Simulation summary

## InSeF [C2/m]
SG4 results
electron band mass: 0.23 m_e

## Ba3Lu2IrO9 [P-3m1]
r2SCAN results
electron band mass: 2.40 m_e

## ordered In0.8Al0.2P0.8As0.2 [I-4m2]
SCAN+rVV10 results
electron band mass: 0.09 m_e

## InBr [Fm-3m]
HISS results
electron band mass: 0.28 m_e

## CrPbLi2O4 [I-42m]
OFR2 results
electron band mass: 1.31 m_e

## K2CdP2O7 [C2/c]
r2SCAN results
electron band mass: 0.53 m_e

## RbHgF2 [Pm]
r2SCAN results
electron band mass: 0.90 m_e

## NbCl4F [P-1]
r2SCAN+rVV10 results
electron band mass: 8.70 m_e

## In2GeCl2Br2 [Immm]
rVV10 results
electron band mass: 0.48 m_e

## NaFeTiS3 [P21/m]
r2SCAN results
electron band mass: 1.20 m_e

## tetragonal SrHfO3 [I4/mcm], +1.5% uniaxial strain along [110]
PBEsol results
electron band mass: 0.62 m_e

## Ba8AuSb5 [I-4]
r2SCAN+rVV10 results
electron band mass: 1.40 m_e

## CdSiP2 chalcopyrite, +1.5% (001) biaxial strain, out-of-plane dimension fixed
TASK results
electron band mass: 0.36 m_e

## Li2Ga2Se3Te [C2]
r2SCAN results
electron band mass: 0.28 m_e

## AlInPbCl6 [P312]
r2SCAN+rVV10 results
electron band mass: 0.91 m_e

## C18H12O6Si [P-1]
r2SCAN+rVV10 results
electron band mass: 31.00 m_e